1. ScHfAs₂ (R3̄m, no. 166): r²SCAN elastic stiffness constant C11 199 GPa, elastic stiffness constant C12 55.6 GPa, elastic stiffness constant C13 77.6 GPa, elastic stiffness constant C33 177 GPa, elastic stiffness constant C44 90.9 GPa, elastic stiffness constant C14 29.3 GPa
2. AgInTeSe (I2₁2₁2₁, no. 24), temperature: 900, bands: hse06, carriers: holes, doping: 19: AMSET without the carriers' screening of phonons (r²SCAN's bands fitted to HSE06's, with spin-orbit coupling) p-type Seebeck coefficient S (10¹⁹ cm⁻³, 900 K, AMSET) 442 μV K⁻¹
3. ScPoI (Pmmn, no. 59): r²SCAN+rVV10 energy above the hull (EAH) 11 meV/atom, crystal binding energy relative to isolated atoms 3.95 eV atom⁻¹, D_calc 6.06 g/cm3, spin-orbit-corrected formation energy per atom -1.175 eV atom⁻¹
4. LaCuAl₄Ge₂ (R3̄m, no. 166): r²SCAN La-5d N(EF) per eV per La atom 0.50, La-4f N(EF) per eV per La atom 0.052, Cu-3d N(EF) per eV per Cu atom 0.022, Al-3p N(EF) per eV per Al atom 0.094, Ge-4s N(EF) per eV per Ge atom 0.008, Ge-4p N(EF) per eV per Ge atom 0.12
5. BiTeS (C2/m, no. 12): r²SCAN+rVV10 ε1 at 633 nm 13, imaginary part of the dielectric function at 633 nm 7.4
6. Ge₅C₇ (Cm, no. 8), -2.4% (001) biaxial strain: PBEsol (remark: doubtful: the cell isn't fully relaxed) average DOS within approximately ±0.4 eV of the Fermi level 0.233 states/eV per atom, total energy per atom referenced to zero strain 11.37 meV/atom, average in-plane normal stress (+ tensile, − compressive) -6.905 GPa
7. LaBi₄AgS₈ (R3m, no. 160), cell parameters taken from LaIn₄AgS₈: PET-OMat-S (machine-learned potential) minimum optical phonon frequency ω_min at the Γ point (imaginary modes negative) -34.11 cm-1
8. FrPtH₂ (Cmcm, no. 63): PET-MAD-S 1.6 (machine-learned potential) minimum optical phonon frequency ω_min at the Γ point (imaginary modes negative) 41.03 cm-1